Simulation summary

Within r2SCAN, orthorhombic SnAlAg14 [Amm2] is found to have a states at Fermi level with spin-orbit coupling of 0.25 per eV per atom.
orthorhombic Nd2Te3 (dineodymium tritelluride) [Pnma] was studied in r2SCAN+rVV10, where its rms displacement at 298 K (Nd, a) equals 0.091 Å, its rms displacement at 298 K (Nd, b) equals 0.086 Å, its rms displacement at 298 K (Nd, c) equals 0.103 Å, its rms displacement at 298 K (Te, a) equals 0.092 Å, its rms displacement at 298 K (Te, b) equals 0.095 Å and its rms displacement at 298 K (Te, c) equals 0.097 Å.
Within r2SCAN, tetragonal Ag4PtY5 [P4/mmm] is found to have a plasma frequency of 4.85 eV, a rms Fermi velocity of 5.87 ×10⁵ m/s, a resistivity times mean free path of 12.8 ×10⁻¹⁶ Ω m², a lowest plasma frequency of 4.56 eV, a highest plasma frequency of 4.99 eV and a resistivity times mean free path along best axis of 11.7 ×10⁻¹⁶ Ω m².
orthorhombic MoGeSi [Fmm2] was studied in r2SCAN+rVV10, where its density of states within about 0.4 eV of the Fermi level equals 0.134 states/eV per atom.
Within PET-OMat-S (machine-learned potential), tetragonal Sc2LaSi3 [P4/mmm] is found to have a lowest optical phonon at the zone centre (negative if imaginary) of 30.85 cm⁻¹.
Within r2SCAN+U, triclinic Ti2VO7P [P1] is found to have an elastic constant (C24) of 24.7 GPa, an elastic constant (C25) of 1.7 GPa, an elastic constant (C26) of 26.9 GPa, an elastic constant (C34) of 25.0 GPa, an elastic constant (C35) of 17.4 GPa and an elastic constant (C36) of -11.9 GPa.
orthorhombic Tc2ThO6 [Pnma] was studied in r2SCAN, where its shear modulus equals 79 GPa and its Young's modulus equals 210 GPa.
Cu3Cr2O8 [P-1] was studied in r2SCAN+U, where its bulk modulus equals 82 GPa.
Within r2SCAN, Al 2p in delafossite silver aluminium oxide [R-3m] (reference: aluminium, in space group 225) is found to have a binding energy from the valence band top of 72.60 eV, a binding energy shift of -0.10 eV, an initial state part of the shift of -2.08 eV and a screening part of the shift of 1.98 eV.
La3PtGe2 [Pnma] was studied in r2SCAN, where its magnetisation equals 0.065 T and its spin polarisation at Fermi level equals 52 %.
Within PBEsol, tetragonal InWV2 [P4/mmm] is found to have an elastic constant C13 of 133.1 GPa, an elastic constant C33 of 227.4 GPa, an elastic constant C44 of 106.7 GPa, a Poisson's ratio (Hill average) of 0.293, a longitudinal speed of sound in a polycrystal of 5.134 km/s and a transverse speed of sound in a polycrystal of 2.776 km/s.
MgPt2Ga2 [P-3m1] was studied in r2SCAN+rVV10, where its density equals 11.02 g/cm³, its cohesive energy equals 4.74 eV/atom and its states at Fermi level equals 0.303 per eV per atom.